Simulation summary

We ran r2SCAN+U on BaNdMn2O5 in P4/mmm, No. 123 and found that its absorption of a small sphere in water (400 to 700 nm) is 2.1 μm²/μm³ and its absorption of a small sphere in water (700 to 1350 nm) is 18 μm²/μm³.